Computed values

| compound | symmetry | system | theory | remark | result | measured |
|---|---|---|---|---|---|---|
| TiIrPdCu | F-43m | - | DFT (r2SCAN) | - | hull distance 71 meV atom⁻¹; atomization energy per atom 5.48 eV atom⁻¹; total DOS at the Fermi energy 0.26 per eV per atom; bare Sommerfeld coefficient 2.48 mJ/(mol K²); crystallographic density Dx 12.2 g/cm^3; formation energy with SOC -0.520 eV atom⁻¹ | - |
| CaRu2Zn2B | P4/mmm | - | DFT (r2SCAN) | - | hull distance 26 meV atom⁻¹; atomization energy per atom 4.24 eV atom⁻¹; total DOS at the Fermi energy 0.63 per eV per atom; bare Sommerfeld coefficient 9.00 mJ/(mol K²); crystallographic density Dx 6.73 g/cm^3 | - |
| In4P2AsSb | P-42m | - | DFT (r2SCAN) | - | lowest zone-centre optic mode frequency (negative when imaginary) 53.04 cm-1; mean coefficient of linear thermal expansion at room temperature 4.897 ppm/K; Gruneisen gamma at room temperature 0.628; Cp(300 K) 187.44 J/(mol K); entropy at 298.15 K 294.08 J/(mol K) | - |
| CsTl2(CO3)2 | P-1 | - | DFT (r2SCAN) | - | hull distance 50 meV atom⁻¹; atomization energy per atom 4.73 eV atom⁻¹; total DOS at the Fermi energy 0.14 per eV per atom; bare Sommerfeld coefficient 3.7 mJ/(mol K²); crystallographic density Dx 5.54 g/cm^3; formation energy with SOC -1.333 eV atom⁻¹ | - |
| antiperovskite Sc3AlC | Pm-3m | - | DFT (r2SCAN) | - | heat capacity at 50 K and constant volume 13.5 J/(mol K); heat capacity at 100 K and constant volume 50.5 J/(mol K); heat capacity at 200 K and constant volume 90.0 J/(mol K); heat capacity at 298 K and constant volume 106.0 J/(mol K); heat capacity at 600 K and constant volume 119.5 J/(mol K); heat capacity at 1000 K and constant volume 122.5 J/(mol K) | - |
| Co2TiTe3 | P21/m | - | r2SCAN+rVV10 | - | hull distance 71 meV atom⁻¹; atomization energy per atom 4.13 eV atom⁻¹; total DOS at the Fermi energy 0.35 per eV per atom; bare Sommerfeld coefficient 5.04 mJ/(mol K²); crystallographic density Dx 6.55 g/cm^3; formation energy with SOC -0.386 eV atom⁻¹ | - |
| Ba2Ag3Ga | Imm2 | - | DFT (r2SCAN) | - | hull distance 50 meV atom⁻¹; atomization energy per atom 2.90 eV atom⁻¹; total DOS at the Fermi energy 0.64 per eV per atom; bare Sommerfeld coefficient 9.00 mJ/(mol K²); crystallographic density Dx 6.23 g/cm^3 | - |
| anti-ReO3-type Na3N | - | - | r2SCAN+rVV10 | - | hull distance 260 meV atom⁻¹; atomization energy per atom 1.86 eV atom⁻¹; total DOS at the Fermi energy 0.11 per eV per atom; bare Sommerfeld coefficient 1.04 mJ/(mol K²); crystallographic density Dx 1.33 g/cm^3 | - |
| glassy Sb24Ge6Se70 | - | - | r2SCAN+rVV10 | a learned potential made the glass | phonon entropy Sph (T = 300 K) 5.29 k_B per atom; zero-point energy per atom 23.5 meV atom⁻¹ | - |
| δ′-NbN | P63/mmc | strained +3.38% in shear between [0001] and [1-100] | PBEsol+DMFT | - | electronic specific-heat coefficient γ 1.064 mJ/(mol K²) | unstrained NbN (phase not stated): Sommerfeld coefficient 2.6 mJ/(mol K²) (low-temperature specific heat) |
| Rb3Sc2PaTe6 | C2/m | - | r2SCAN+rVV10 | - | hull distance 19 meV atom⁻¹; atomization energy per atom 4.08 eV atom⁻¹; total DOS at the Fermi energy 0.64 per eV per atom; bare Sommerfeld coefficient 18.1 mJ/(mol K²); crystallographic density Dx 5.30 g/cm^3; formation energy with SOC -1.334 eV atom⁻¹ | - |
| Na3MoO4Cl | P4/nmm | - | DFT (r2SCAN) | - | phonon entropy at 50 K 19.8 J/(mol K); phonon entropy at 100 K 72.0 J/(mol K); phonon entropy at 200 K 166.5 J/(mol K); phonon entropy at 298 K 235.8 J/(mol K); phonon entropy at 600 K 375.3 J/(mol K); phonon entropy at 1000 K 485.1 J/(mol K) | - |
| ScNbPt6 | P4/mmm | - | DFT (r2SCAN) | - | hull distance 1 meV atom⁻¹; atomization energy per atom 6.49 eV atom⁻¹; total DOS at the Fermi energy 0.16 per eV per atom; bare Sommerfeld coefficient 3.12 mJ/(mol K²); crystallographic density Dx 17.26 g/cm^3; formation energy with SOC -0.896 eV atom⁻¹ | - |
| ThCr2Ge2 | I4/mmm | - | DFT (r2SCAN) | - | hull distance 0.0 meV atom⁻¹; atomization energy per atom 4.65 eV atom⁻¹; total DOS at the Fermi energy 0.32 per eV per atom; bare Sommerfeld coefficient 3.85 mJ/(mol K²); crystallographic density Dx 8.42 g/cm^3; formation energy with SOC -0.518 eV atom⁻¹ | - |
| BaCuTeO6 | P-31c | - | PBEsol+DMFT | - | electronic specific-heat coefficient γ 11.610 mJ/(mol K²) | - |
| AuCrTe4 | P2/m | - | r2SCAN+rVV10 | - | phonon entropy at 50 K 43.2 J/(mol K); phonon entropy at 100 K 106.8 J/(mol K); phonon entropy at 200 K 195.6 J/(mol K); phonon entropy at 298 K 252.0 J/(mol K); phonon entropy at 600 K 354.6 J/(mol K); phonon entropy at 1000 K 430.8 J/(mol K) | - |